Computed values

Calculations on tetragonal CuNi<sub>2</sub>Sc in I4/mmm with r²SCAN yield a L* of 81, a color coordinate a* of 1, a b* coordinate in CIELAB colour space of 3 and a chroma in the CIE L*a*b* colour space of 3.
Calculations on orthorhombic Ga<sub>5</sub>PtLa<sub>2</sub> in Cmcm with r²SCAN yield a L* of 81, a color coordinate a* of 1, a b* coordinate in CIELAB colour space of 2 and a chroma in the CIE L*a*b* colour space of 3.
Calculations on orthorhombic Pd<sub>6</sub>YCa<sub>5</sub> in Cmmm with r²SCAN yield a L* of 85, a color coordinate a* of -1, a b* coordinate in CIELAB colour space of 19 and a chroma in the CIE L*a*b* colour space of 19.
With r²SCAN, we obtain for tetragonal ordered Sr<sub>0.8</sub>Ca<sub>0.2</sub>Au in P4/mmm a L* of 70, a color coordinate a* of 14, a b* coordinate in CIELAB colour space of 20 and a chroma in the CIE L*a*b* colour space of 25.
Calculations on tetragonal AlPt<sub>5</sub>Ti<sub>4</sub> in P4/mmm with r²SCAN yield a L* of 78, a color coordinate a* of 1, a b* coordinate in CIELAB colour space of 4 and a chroma in the CIE L*a*b* colour space of 4.
Calculations on LaYGa2 in Amm2 with r²SCAN yield a L* of 76, a color coordinate a* of 0.00, a b* coordinate in CIELAB colour space of 1 and a chroma in the CIE L*a*b* colour space of 1.
Calculations on Sr2PdZn2P3 in P63/mmc with r²SCAN yield a L* of 62, a color coordinate a* of 4, a b* coordinate in CIELAB colour space of -4 and a chroma in the CIE L*a*b* colour space of 6.
Calculations on Mg3IrIn3 in P63/mmc with r²SCAN yield a L* of 84, a color coordinate a* of 2, a b* coordinate in CIELAB colour space of 0.00 and a chroma in the CIE L*a*b* colour space of 2.